First-principles data

Q: What does DFT-r2SCAN give for monoclinic FrTl4F5 (C2/m, #12)?
A: The Vzz(Fr) is -12.3 ×10²¹ V/m² and the Fr quadrupolar asymmetry parameter ηQ is 0.57.

Q: What does DFT-r2SCAN give for PbLa3VO8 (Cmcm)?
A: The Vzz(Pb) is -47.7 ×10²¹ V/m², the Pb quadrupolar asymmetry parameter ηQ is 0.99, the Vzz(V) is 2.35 ×10²¹ V/m², the V quadrupolar asymmetry parameter ηQ is 0.33, the absolute value of eQV_zz/h at the vanadium nucleus is 2.95 MHz and the highest nuclear quadrupole resonance frequency of vanadium is 0.625 MHz.

Q: What does r2SCAN+U give for monoclinic Be2MnCl6 (C2/c, #15)?
A: The Vzz(Be) is 0.085 ×10²¹ V/m², the Be quadrupolar asymmetry parameter ηQ is 0.85, the absolute value of eQV_zz/h at the beryllium nucleus is 0.109 MHz, the highest nuclear quadrupole resonance frequency of beryllium is 0.060 MHz, the Vzz(Mn) is -1.85 ×10²¹ V/m² and the Mn quadrupolar asymmetry parameter ηQ is 0.81.

Task: estimate the DFT-r2SCAN result for monoclinic LaCH (C2/m, #12).
Answer: Vzz(La) -6.22 ×10²¹ V/m², La quadrupolar asymmetry parameter ηQ 0.13, absolute value of eQV_zz/h at the lanthanum nucleus 31.0 MHz, highest nuclear quadrupole resonance frequency of lanthanum 6.63 MHz, Vzz(C) -5.39 ×10²¹ V/m² and C quadrupolar asymmetry parameter ηQ 0.00

Q: What does DFT-r2SCAN give for orthorhombic Mg3IrAg (Cmcm, #63)?
A: The Vzz(Ag) is -0.35 ×10²¹ V/m².

Task: estimate the DFT-r2SCAN result for orthorhombic Zr2TaC3 (Pnma, #62).
Answer: Vzz(Ta) 8.09 ×10²¹ V/m², Ta quadrupolar asymmetry parameter ηQ 0.74, absolute value of eQV_zz/h at the tantalum nucleus 620 MHz and highest nuclear quadrupole resonance frequency of tantalum 125 MHz

Task: estimate the DFT-r2SCAN result for monoclinic ordered CuBSe1.5S0.5 (C2, #5).
Answer: Vzz(Cu) 3.12 ×10²¹ V/m², Cu quadrupolar asymmetry parameter ηQ 0.20, absolute value of eQV_zz/h at the copper nucleus 16.6 MHz, highest nuclear quadrupole resonance frequency of copper 8.34 MHz, Vzz(B) -0.078 ×10²¹ V/m² and B quadrupolar asymmetry parameter ηQ 0.97

Task: estimate the DFT-r2SCAN result for tetragonal Sr2Zn4AlSn3 (P-4m2, #115).
Answer: Vzz(Sr) 2.15 ×10²¹ V/m², Sr quadrupolar asymmetry parameter ηQ 0.53, absolute value of eQV_zz/h at the strontium nucleus 15.8 MHz, highest nuclear quadrupole resonance frequency of strontium 2.58 MHz, Vzz(Al) -2.92 ×10²¹ V/m² and Al quadrupolar asymmetry parameter ηQ 0.00